Simulation summary

rutile TiO$_{2}$ was studied in PET-MAD-S 1.6+D3(BJ) (machine-learned potential), where its unit cell volume equals 61.86 Å³ and its number of formula units Z equals 2.
TaSSe (R3m) was studied in optB88-vdW, where its unit cell volume (hexagonal axes, 9 atoms) equals 191.4 Å³.
SrCuO$_{2}$ (Cmcm) was studied in rev-vdW-DF2, where its unit cell volume (16 atoms) equals 229.4 Å³.
Within rVV10, SiSeSF$_{5}$ (Cm) is found to have a unit cell volume (Z = 2) of 246.8 Å³.
ScRuPtSn (I-4m2) was studied in r2SCAN, where its unit cell volume equals 134.1 Å³ and its number of atoms in the cell equals 8.
Within r2SCAN, Zr$_{2}$Ni$_{4}$GaSb (P$\bar{3}$m1) is found to have a unit cell volume (8 atoms) of 121.0 Å³ and a volume per atom of 15.12 Å³.
Within r²SCAN+rVV10, Tl$_{2}$PdCl$_{6}$ (Fm$\bar{3}$m) is found to have a unit cell volume (36 atoms) of 904.0 Å³.
Cu$_{5}$Ag$_{3}$ (I4/mmm) was studied in EAM (force field), where its unit cell volume equals 224.2 Å³, its number of atoms in the cell equals 16 and its volume per atom equals 14.01 Å³.